Mn2Co3Ni3 (space group Pmm2)
functional: PET-OMat-S (machine-learned potential)
cell volume V: 89.00 Å³
number of formula units Z: 1
volume per atom: 11.12 Å³

Cu2ZnSi4CO12F2 (space group P-1)
functional: r²SCAN+U+rVV10
cell volume V (Z = 1): 266.6 Å³

C4H6N4O8 (space group P-1)
functional: r²SCAN+rVV10
cell volume V: 425.5 Å³
number of formula units Z: 2

K3Ag2PdF9 (space group P-3m1)
functional: DFT-r2SCAN
cell volume V (Z = 1): 242.2 Å³

Mg5Y (space group P2/m)
functional: DFT-HSE06
cell volume V (6 atoms): 147.7 Å³

La2CoNiO6 (space group R-3)
functional: AM05
remark: doubtful
cell volume V (hexagonal axes, 30 atoms): 329.4 Å³

trigonal Bi2Ge2Te5
functional: rev-vdW-DF2
conventional cell volume (9 atoms): 281.2 Å³

zinc gallate (space group Imma)
functional: DFT-r2SCAN
volume of the unit cell: 287.3 Å³
number of atoms in the cell: 28

ZnWN2 (space group P63/mmc)
functional: DFT-HSE06
unit cell volume (8 atoms): 78.08 Å³

ScHf4Ir2Cu3Sn5 (space group C2)
functional: DFT-r2SCAN
unit cell volume (30 atoms): 608.4 Å³
volume per atom: 20.28 Å³

InGaO3 II
functional: DFT-PBEsol
volume of the conventional unit cell (Z = 2): 117.8 Å³

YHfIr2 (space group Immm)
functional: DFT-HSE06
cell volume V (8 atoms): 147.5 Å³

Cs2Ag2HfSe4 (space group C222)
functional: DFT-r2SCAN
cell volume V (18 atoms): 580.2 Å³

TlPb2O2I (space group P2_1/m)
functional: r²SCAN+rVV10
cell volume V (Z = 2): 309.5 Å³

Lu5YN4 (space group P-3m1)
functional: DFT-r2SCAN
unit cell volume: 166.8 Å³
number of formula units Z: 1

ordered Cd0.2Zn0.8O (space group I-4m2)
functional: DFT-r2SCAN
unit cell volume: 252.4 Å³
number of atoms in the cell: 20

SrCaCu2Si2 (space group P4mm)
functional: HSE12s+SOC
unit cell volume: 125.5 Å³
number of formula units Z: 1

C4H10INO (space group P2_1/c)
functional: r²SCAN+rVV10
cell volume: 670.5 Å³
number of atoms in the cell: 68

Mn2Pd8Te (space group Immm)
functional: DFT-r2SCAN
volume of the conventional unit cell (Z = 2): 357.1 Å³
volume per atom: 16.23 Å³

NbCu (space group P2/m)
functional: PET-OMat-S (machine-learned potential)
unit-cell volume (6 atoms): 90.73 Å³

Hf4RhPd3 (space group Pm)
functional: DFT-r2SCAN
conventional cell volume: 146.2 Å³
number of atoms in the cell: 8

RbV4O10 (space group C2/m)
functional: DFT-r2SCAN
volume of the unit cell: 411.3 Å³
number of atoms in the cell: 30

LaYRhGe (space group Amm2)
functional: PET-MAD-S 1.6 (machine-learned potential)
cell volume (Z = 2): 190.2 Å³

orthorhombic BaSi2 (space group Pnma)
functional: DFT-r2SCAN
unit cell volume (Z = 8): 707.5 Å³
volume per atom: 29.48 Å³

gamma-TiAl (space group P4/mmm)
functional: PET-OMAD-S (machine-learned potential)
cell volume (Z = 1): 31.55 Å³

Ba3SrGe2O8 (space group Amm2)
functional: DFT-HSE06
unit-cell volume (28 atoms): 401.9 Å³

CaNb2Ir2 (space group I4/mmm)
functional: DFT-PBEsol
unit-cell volume (10 atoms): 202.1 Å³

KCuAu4 (space group Cmmm)
functional: DFT-r2SCAN
volume of the conventional unit cell (Z = 2): 242.2 Å³
volume per atom: 20.18 Å³

MgAu2F8 (space group C2/m)
functional: r²SCAN+rVV10
volume of the conventional unit cell (22 atoms): 295.2 Å³

aluminum arsenide
functional: DFT-PBEsol
conventional cell volume: 185.6 Å³
number of atoms in the cell: 8

SrScIn (space group P4/nmm)
functional: PET-MAD-S 1.6 (machine-learned potential)
volume of the unit cell: 193.8 Å³
number of atoms in the cell: 6

K3CaMn2Cl9 (space group P-3m1)
functional: r²SCAN+U+rVV10
unit cell volume (Z = 1): 398.1 Å³
volume per atom: 26.54 Å³